## SrNiC2 in Amm2, #38
r²SCAN + spin-orbit coupling results
remark: The undoped crystal's own electrons and holes change the coefficient by 10 μV/K or more up to 10¹⁹ per cm³ at 300 K, up to 10²⁰ at 600 K and up to 10²¹ at 900 K, and the second set's often at heavier doping and lower temperature too. Those values, of which some even have their sign reversed, hang on the gap, and on giving electrons and holes the same relaxation time. r2SCAN usually makes a gap too narrow. HSE06 gives these bands a gap of 0.51 eV
intrinsic σ/τ at 300 K: 0.24 ×10¹⁸ per Ω m s
intrinsic σ/τ at 600 K: 2.2 ×10¹⁸ per Ω m s
intrinsic σ/τ at 900 K: 6.2 ×10¹⁸ per Ω m s

## SOBr2 in P21/m, #11
HSE06+BSE results
exciton binding energy (lowest direct state): 1.380 eV
first bright exciton energy EX: 2.363 eV

## CrFeRh6 in P4/mmm
r2SCAN results
shear modulus of elasticity: 134 GPa
elastic modulus: 338 GPa
negative ratio of transverse to axial strain: 0.26
volumetric mass density: 11.1 g/cm^3
bulk modulus (K): 238 GPa
universal anisotropy index A^U: 0.53

## YAlO3 in Pnma
an optimally tuned hybrid (PBE-based) results
SR exact-exchange weight from optimal tuning: 30.5 %
spread of the Wannier function used for tuning: 1.11 Å²